Task: estimate the GGA-PBEsol result for rhombohedral Sb4C3 in R-3m.
Answer: volume of the unit cell (hexagonal axes) 384.8 Å³ and number of atoms in the cell 21

Task: estimate the SevenNet-0 (machine-learned potential) result for Pb4SeS3 in Pm-3m.
Answer: volume of the unit cell 222.8 Å³ and number of atoms in the cell 8

Q: What does GGA-PBE give for orthorhombic TiSnSi2O8 in Immm?
A: The volume of the unit cell is 236.0 Å³ and the number of atoms in the cell is 24.

Task: estimate the LDA result for rhombohedral Sc2GaAl2N5 in R3m.
Answer: volume of the unit cell (hexagonal axes, 30 atoms) 355.5 Å³

Task: estimate the r²SCAN result for GdBO3 in R-3c.
Answer: volume of the unit cell (hexagonal axes, Z = 6) 372.6 Å³

Q: What does r²SCAN give for rhombohedral CuGePS in R3m?
A: The volume of the unit cell (hexagonal axes, Z = 3) is 224.5 Å³ and the volume per atom is 18.71 Å³.

Q: What does r²SCAN give for MgCdZnTe3 in P3m1?
A: The volume of the unit cell (6 atoms) is 194.9 Å³ and the volume per atom is 32.49 Å³.

Task: estimate the r²SCAN result for L12 VPd3.
Answer: volume of the unit cell 58.36 Å³ and number of atoms in the cell 4